Calculated properties

With r²SCAN+rVV10 shifted to the HSE06 gap, we obtain for Rb2RuBrCl5 (I4mm) a long-wavelength refractive index of 2.01, an electronic part of the relative permittivity (εel) of 4.03, a refractive index at 589 nm of 1.76, a Δn (long-wavelength limit) of 0.060, a birefringence at 589 nm of 0.657 and a photon energy at which the direct absorption coefficient reaches 1 μm⁻¹ of 1.78 eV.
With r²SCAN+rVV10 shifted to the HSE06 gap, we obtain for C16H16BrNO (P21) a long-wavelength refractive index of 1.78, an electronic part of the relative permittivity (εel) of 3.17, a refractive index at 589 nm of 1.83, a Δn (long-wavelength limit) of 0.177, a birefringence at 589 nm of 0.211 and a Vd of 22.